{"compound": "BaPdAgBiSb", "space_group": "Pma2", "system": "at 4.5 gigapascals", "method": "r²SCAN", "theoretical band gap Eg [eV]": 0.00}
{"compound": "LiCeI3", "space_group": "P21/m", "method": "r2SCAN+U", "formation energy from the elements [eV per atom]": -1.51}
{"compound": "YMoB3", "space_group": "P21/m", "method": "r²SCAN", "modulus of rigidity [GPa]": 162, "Young's modulus of elasticity [GPa]": 385, "Poisson's ratio": 0.19, "crystallographic density Dx [g cm⁻³]": 6.27, "hydrostatic bulk modulus [GPa]": 203, "elastic anisotropy index Aᵁ": 0.17}
{"compound": "Ba3La2(CO3)5F2", "space_group": "C2/m", "system": "at a temperature of 300 K", "method": "r²SCAN", "median vg of heat-carrying phonons [km/s]": 2.3}
{"compound": "NpTi2O6", "space_group": "C2/m", "method": "r2SCAN+U", "Np magnetic moment [μB]": 2.62}
{"compound": "KCaTbBr6", "space_group": "P-31c", "method": "HSE", "remark": "4f levels left out", "theoretical smallest direct band-gap energy Eg,dir [eV]": 5.74}
{"compound": "Ge2O3", "space_group": "R-3", "method": "r2SCAN and r2SCAN+rVV10", "static dielectric constant κ": 10.0}
{"compound": "Ca2PdGa6", "space_group": "C2/m", "method": "r²SCAN", "ρλ along the worst axis [×10⁻¹⁶ Ω m²]": 17.2}
{"compound": "Y4IrSeS2", "space_group": "P2/m", "method": "r²SCAN", "mean interband ε″ (800–2500 nm)": 14}
{"compound": "RuTlTeO6", "space_group": "P312", "system": "V_O^× defect, 27-atom supercell", "method": "GGA-PBEsol", "mean density of states in a window of roughly ±0.4 eV centred on EF [states/eV per atom]": 0.389, "degree of spin polarisation around EF [%]": -16.72, "net spin magnetic moment per cell [μB]": 4.642, "highest spin moment of any atom [μB]": 1.038}
{"compound": "NaClF2", "space_group": "R-3m", "method": "GGA-PBEsol", "static dielectric constant κ": 7.2}
{"compound": "Rh(001) on Y2O3(110) (bixbyite structure)", "method": "r2SCAN+rVV10", "remark": "this method failed a lab check: a work of adhesion's change between two substrates", "ideal work of separation (W_sep) [J m⁻²]": 1.89, "adhesion work (no more than twice the surface energy of the metal) [J m⁻²]": 1.89, "angle of contact [deg]": 113}
{"compound": "Ag3V2O8", "space_group": "P-1", "method": "r2SCAN+U", "compression modulus [GPa]": 72}
{"compound": "MgTe/Cd0.625Mg0.375Te on Hg0.5Cd0.5Te(001)", "method": "HSE06 with spin–orbit coupling", "conduction-band edge of Cd0.625Mg0.375Te above that of MgTe [eV]": -0.671, "valence-band edge of MgTe above that of Cd0.625Mg0.375Te [eV]": -0.431, "theoretical band gap Eg of MgTe [eV]": 2.930, "theoretical band gap Eg of Cd0.625Mg0.375Te [eV]": 1.828}
{"compound": "In2Cu2Hf2Se5S", "space_group": "Pm", "method": "PET-OMat-S (machine-learned potential)", "mean atomic volume [Å³/atom]": 24.4}
{"compound": "tetragonal CdGeAs2(101)/tetragonal ZnSnAs2(101) stack, coincidence cell 2", "method": "HSE", "remark": "not checked against measurements", "valence-band edge of CdGeAs2 above that of ZnSnAs2 [eV]": -0.01, "conduction-band edge of CdGeAs2 above that of ZnSnAs2 [eV]": -0.22}
{"compound": "BaNi2SbAs", "space_group": "P4/nmm", "method": "r²SCAN", "average Bader charge of Ba [e]": 1.24, "average Bader charge of Ni [e]": -0.14, "average Bader charge of Sb [e]": -0.45, "average Bader charge of As [e]": -0.52}
{"compound": "MgAu12In3", "space_group": "P4/mmm", "method": "r²SCAN", "theoretical band gap Eg [eV]": 0.00}
{"compound": "ZnGaPS", "space_group": "P3m1", "method": "r²SCAN", "mean atomic volume [Å³/atom]": 20.0}
{"compound": "GeIrS", "space_group": "P21/c", "system": "at a temperature of 300 K", "method": "r²SCAN", "lattice heat conductivity [W m⁻¹ K⁻¹]": 22, "isotopically pure lattice thermal conductivity [W m⁻¹ K⁻¹]": 22, "phonon thermal conductivity κph in grains of size 100 nm [W m⁻¹ K⁻¹]": 9.7, "thermal diffusivity due to phonons [mm²/s]": 9.8, "volumetric heat capacity at constant volume [MJ/(m³ K)]": 2.22, "heat-capacity-weighted anharmonic phonon linewidth as a percentage of frequency": 0.34}
{"compound": "Ni2AuIn2", "space_group": "P4/mbm", "method": "r²SCAN", "formation energy from the elements [eV per atom]": -0.13}
{"compound": "Pt2ZnIn", "space_group": "I4/mmm", "method": "r²SCAN", "g(EF) [per eV per atom]": 0.22}
{"compound": "Ba2Au4Sn3Ge", "space_group": "P-4m2", "method": "r²SCAN", "crystallographic density Dx [g cm⁻³]": 9.69}
{"compound": "AgCuVO4", "space_group": "Pnma", "method": "r²SCAN", "mean atomic volume [Å³/atom]": 11.9}